Crystal; Theory; Shortest distance across the interface [Å]
Pm-3n V3Sn(100) on F-43m SiC(100); r2SCAN+rVV10; 1.96